DFT results

alpha-sodium vanadium trioxide | DFT-r2SCAN | electrons per atom (filled shells, V 3d): 2.9 | band centre from the valence band top (filled shells, V 3d): -2.81 eV | electrons per atom (filled shells, O 2p): 4.8 | band centre from the valence band top (filled shells, O 2p): -1.77 eV
Pd<sub>3</sub>TiLa<sub>2</sub>Sb<sub>4</sub> (P-4m2, tetragonal) | DFT-r2SCAN | electrons per atom (filled shells, La 5d): 2.1 | band centre from the Fermi level (filled shells, La 5d): -2.59 eV | electrons per atom (filled shells, La 4f): 0.2 | band centre from the Fermi level (filled shells, La 4f): -1.78 eV | electrons per atom (filled shells, Ti 3d): 2.9 | band centre from the Fermi level (filled shells, Ti 3d): -1.51 eV
Sn<sub>2</sub>Cu<sub>4</sub>Sc<sub>3</sub> (P-62m, hexagonal) | DFT-r2SCAN | electrons per atom (filled shells, Sc 3d): 1.9 | band centre from the Fermi level (filled shells, Sc 3d): -1.74 eV | electrons per atom (filled shells, Cu 3d): 9.7 | band centre from the Fermi level (filled shells, Cu 3d): -3.03 eV | electrons per atom (filled shells, Sn 5s): 1.4 | band centre from the Fermi level (filled shells, Sn 5s): -7.79 eV
TcAg<sub>3</sub>Br<sub>6</sub>Cl<sub>2</sub> (C2/m, monoclinic) | r2SCAN+rVV10 | electrons per atom (filled shells, Ag 4d): 9.8 | band centre from the Fermi level (filled shells, Ag 4d): -2.76 eV | electrons per atom (filled shells, Tc 4d): 5.3 | band centre from the Fermi level (filled shells, Tc 4d): -3.23 eV | electrons per atom (filled shells, Br 4p): 5.3 | band centre from the Fermi level (filled shells, Br 4p): -2.64 eV
PuGeF<sub>6</sub> (R-3m, rhombohedral) | r2SCAN+U | electrons per atom (filled shells, Pu 6d): 1.1 | band centre from the valence band top (filled shells, Pu 6d): -4.63 eV | electrons per atom (filled shells, Pu 5f): 4.7 | band centre from the valence band top (filled shells, Pu 5f): -2.02 eV | electrons per atom (filled shells, Ge 4s): 1.8 | band centre from the valence band top (filled shells, Ge 4s): -4.43 eV
magnesium orthogermanate (Fddd, orthorhombic) | DFT-r2SCAN | electrons per atom (filled shells, Ge 4s): 0.5 | band centre from the valence band top (filled shells, Ge 4s): -6.36 eV | electrons per atom (filled shells, Ge 4p): 1.0 | band centre from the valence band top (filled shells, Ge 4p): -3.67 eV | electrons per atom (filled shells, O 2p): 5.2 | band centre from the valence band top (filled shells, O 2p): -2.04 eV
FeScC (C2/m, monoclinic) | DFT-r2SCAN | electrons per atom (filled shells, Sc 3d): 1.9 | band centre from the Fermi level (filled shells, Sc 3d): -2.60 eV | electrons per atom (filled shells, Fe 3d): 6.7 | band centre from the Fermi level (filled shells, Fe 3d): -2.72 eV | electrons per atom (filled shells, C 2p): 3.4 | band centre from the Fermi level (filled shells, C 2p): -4.26 eV
CuPd<sub>5</sub>Zr<sub>6</sub> (P-1, triclinic) | DFT-r2SCAN | electrons per atom (filled shells, Zr 4d): 3.0 | band centre from the Fermi level (filled shells, Zr 4d): -2.16 eV | electrons per atom (filled shells, Pd 4d): 9.2 | band centre from the Fermi level (filled shells, Pd 4d): -3.81 eV | electrons per atom (filled shells, Cu 3d): 9.7 | band centre from the Fermi level (filled shells, Cu 3d): -3.19 eV
CuSeO<sub>4</sub>·5H<sub>2</sub>O (P-1, triclinic) | r2SCAN+U+rVV10 | electrons per atom (filled shells, Cu 3d): 9.1 | band centre from the valence band top (filled shells, Cu 3d): -2.95 eV | electrons per atom (filled shells, H 1s): 0.4 | band centre from the valence band top (filled shells, H 1s): -7.05 eV | electrons per atom (filled shells, Se 4p): 1.4 | band centre from the valence band top (filled shells, Se 4p): -5.42 eV
Al2SbO6 (P42/mnm) | DFT-r2SCAN | electrons per atom (filled shells, Al 3p): 0.6 | band centre from the Fermi level (filled shells, Al 3p): -3.78 eV | electrons per atom (filled shells, Sb 5s): 0.7 | band centre from the Fermi level (filled shells, Sb 5s): -8.07 eV | electrons per atom (filled shells, Sb 5p): 1.1 | band centre from the Fermi level (filled shells, Sb 5p): -4.65 eV
Ag<sub>5</sub>TeO<sub>6</sub> (C2/m, monoclinic) | DFT-r2SCAN | electrons per atom (filled shells, Ag 4d): 9.8 | band centre from the Fermi level (filled shells, Ag 4d): -2.64 eV | electrons per atom (filled shells, Te 5s): 0.7 | band centre from the Fermi level (filled shells, Te 5s): -10.50 eV | electrons per atom (filled shells, Te 5p): 1.3 | band centre from the Fermi level (filled shells, Te 5p): -6.38 eV
Ga<sub>3</sub>InAu<sub>4</sub>Ca<sub>2</sub> (P-4m2, tetragonal) | DFT-r2SCAN | electrons per atom (filled shells, Ga 4s): 1.4 | band centre from the Fermi level (filled shells, Ga 4s): -6.51 eV | electrons per atom (filled shells, Ga 4p): 2.6 | band centre from the Fermi level (filled shells, Ga 4p): -3.15 eV
Mo<sub>2</sub>GaLiO<sub>8</sub> (P-1, triclinic) | DFT-r2SCAN | electrons per atom (filled shells, O 2p): 4.8 | band centre from the valence band top (filled shells, O 2p): -1.99 eV
Sn<sub>2</sub>GaZn (P4/mmm, tetragonal) | DFT-r2SCAN | electrons per atom (filled shells, Sn 5s): 1.6 | band centre from the Fermi level (filled shells, Sn 5s): -6.63 eV | electrons per atom (filled shells, Sn 5p): 2.5 | band centre from the Fermi level (filled shells, Sn 5p): -3.58 eV
IrRh<sub>6</sub>Cr<sub>5</sub> (Immm, orthorhombic) | DFT-r2SCAN | electrons per atom (filled shells, Cr 3d): 4.9 | band centre from the Fermi level (filled shells, Cr 3d): -1.98 eV | electrons per atom (filled shells, Rh 4d): 8.2 | band centre from the Fermi level (filled shells, Rh 4d): -2.90 eV | electrons per atom (filled shells, Ir 5d): 7.8 | band centre from the Fermi level (filled shells, Ir 5d): -3.64 eV
C<sub>14</sub>H<sub>14</sub>CoO<sub>7</sub> (C2/c, monoclinic) | r2SCAN+rVV10 | electrons per atom (filled shells, O 2p): 4.9 | band centre from the valence band top (filled shells, O 2p): -5.34 eV
Ga<sub>2</sub>V<sub>5</sub>Ti (P-4m2, tetragonal) | DFT-r2SCAN | electrons per atom (filled shells, Ti 3d): 2.9 | band centre from the Fermi level (filled shells, Ti 3d): -1.63 eV | electrons per atom (filled shells, V 3d): 3.9 | band centre from the Fermi level (filled shells, V 3d): -1.50 eV | electrons per atom (filled shells, Ga 4s): 1.2 | band centre from the Fermi level (filled shells, Ga 4s): -7.23 eV
AcPtH2 (R-3m) | DFT-r2SCAN | electrons per atom (filled shells, H 1s): 1.0 | band centre from the Fermi level (filled shells, H 1s): -6.14 eV
Fe3Ni12Al (P4/mmm) | DFT-r2SCAN | electrons per atom (filled shells, Fe 3d): 6.6 | band centre from the Fermi level (filled shells, Fe 3d): -3.79 eV | electrons per atom (filled shells, Ni 3d): 8.8 | band centre from the Fermi level (filled shells, Ni 3d): -2.41 eV | electrons per atom (filled shells, Al 3p): 2.5 | band centre from the Fermi level (filled shells, Al 3p): -4.40 eV
Rb3CmF8 (I4/mmm) | DFT-r2SCAN | electrons per atom (filled shells, F 2p): 5.5 | band centre from the valence band top (filled shells, F 2p): -1.58 eV
In<sub>3</sub>Pd<sub>2</sub>Mg<sub>8</sub> (Cmmm, orthorhombic) | DFT-r2SCAN | electrons per atom (filled shells, Pd 4d): 9.7 | band centre from the Fermi level (filled shells, Pd 4d): -3.37 eV | electrons per atom (filled shells, In 5s): 1.6 | band centre from the Fermi level (filled shells, In 5s): -5.39 eV | electrons per atom (filled shells, In 5p): 3.1 | band centre from the Fermi level (filled shells, In 5p): -2.43 eV
ZnRu<sub>2</sub>Cr (P4/mmm, tetragonal) | DFT-r2SCAN | electrons per atom (filled shells, Cr 3d): 5.0 | band centre from the Fermi level (filled shells, Cr 3d): -2.50 eV | electrons per atom (filled shells, Ru 4d): 7.5 | band centre from the Fermi level (filled shells, Ru 4d): -2.52 eV | electrons per atom (filled shells, Zn 3d): 9.9 | band centre from the Fermi level (filled shells, Zn 3d): -6.96 eV
AcTlK<sub>2</sub>O<sub>4</sub> (P2/m, monoclinic) | DFT-r2SCAN | electrons per atom (filled shells, K 3p): 5.9 | band centre from the valence band top (filled shells, K 3p): -12.55 eV | electrons per atom (filled shells, Tl 6s): 0.9 | band centre from the valence band top (filled shells, Tl 6s): -4.98 eV | electrons per atom (filled shells, Tl 6p): 0.7 | band centre from the valence band top (filled shells, Tl 6p): -2.17 eV
Ga<sub>4</sub>Rh<sub>2</sub>NiY (R-3m, rhombohedral) | DFT-r2SCAN | electrons per atom (filled shells, Y 4d): 2.1 | band centre from the Fermi level (filled shells, Y 4d): -2.18 eV | electrons per atom (filled shells, Ni 3d): 8.9 | band centre from the Fermi level (filled shells, Ni 3d): -2.23 eV | electrons per atom (filled shells, Rh 4d): 8.4 | band centre from the Fermi level (filled shells, Rh 4d): -2.91 eV